DFT results

Within r2SCAN, the (102) surface of LiPrGe2 [Pnma] is found to have a surface energy per unit area of 0.88 J m-2.
A neutral magnesium monovacancy in BaMgF4 [No. 36] (magnesium-rich environment) was studied in r2SCAN, where its defect formation energy equals 12.73 eV.
Within r2SCAN, the (101) face of LuFe2Si2 [No. 139] (terminated by Fe over Si) is found to have a vacuum work function of 4.43 eV.
Within SCAN, MgCu9Sn2 [No. 166] (remark: doubtful: it includes the strain energy of another functional's geometry) is found to have a heat of formation of 0.01 eV per atom.
An oxygen–magnesium divacancy (V_O–V_Mg) in MgO [No. 225] was studied in HSE06, where its spin magnetic moment in the +1 charge state equals 1 μB, its spin magnetic moment in the 0 charge state equals 0 μB, its spin magnetic moment in the -1 charge state equals 1 μB and its spin magnetic moment in the -2 charge state equals 0 μB.
Sr2YSbO6 [P21/c] (at 8 GPa) was studied in r2SCAN (remark: doubtful), where its mh* (harmonic average over directions) equals 5.957 m_0.
Within r2SCAN, DyPdBi [No. 216] (at T = 600 K) is found to have a median mean free path Λ of thermal energy carriers of 17 nm, a median group velocity of heat-carrying phonons of 1.9 km s⁻¹ and a median heat-carrier lifetime of 6.4 ps.
Within r2SCAN, Cr3CoP4 [No. 6] is found to have a Co magnetic moment of 0.58 μB.
Ag2ZnGa6 [No. 12] was studied in r2SCAN, where its minimum Ga–Ga interatomic distance equals 2.70 angstrom, its Ag–Ga nearest-neighbor distance equals 2.71 angstrom and its Zn–Ga nearest-neighbor distance equals 2.72 angstrom.
Within r2SCAN, the (11-21) face of Li17N6H [No. 157] (remark: may be polar) is found to have a surface energy per unit area of 0.78 J m-2.
Ag3NpBr6Cl2 [No. 12] was studied in r2SCAN+rVV10, where its heat of formation equals -0.97 eV per atom.
melt-quenched amorphous Si0.88Ca0.12O0.595N0.857 was studied in r2SCAN (remark: a learned potential made the glass), where its total dielectric constant (electronic + ionic) equals 7.882.